Zr23O4N28 in C2/m, No. 12 was studied in DFT-r2SCAN, where its total magnetic moment equals 0.00 μB per formula unit.